Simulation summary

## orthorhombic CoRh2 in Immm, #71
r²SCAN results
net magnetic moment: 3.88 μB/formula unit

## monoclinic NaAgHgO2 in Cc, #9
r2SCAN+rVV10 results
total spin moment: 0.00 μB per formula unit

## monoclinic WAsO4 in P21, #4
r2SCAN+rVV10 results
magnetic moment: 0.00 μB/formula unit

## Na2CdO2 in P-1
r²SCAN results
total spin moment: 0.00 μB per formula unit

## tetragonal RuCo2Ni2Al5 in P4mm, #99
r²SCAN results
remark: another spin order may be lower
total spin moment per formula unit: 0.82 μB

## m-lanthanum orthovanadate
HSE06 results
magnetic moment per formula unit: 0.00 μB

## rhombohedral Cr2ZrVO6 in R3, #146
r²SCAN results
remark: the magnetic order is undecided
magnetic moment: 0.00 μB/formula unit

## triclinic Y7MoSi8O28 in P1, #1
r²SCAN results
remark: the magnetic order is undecided
total magnetic moment per formula unit: 3.00 μB